Computed values

Within B3LYP, double perovskite Ba2EuSbO6 is found to have a Eu spin magnetic moment ms of 5.87 Bohr magnetons.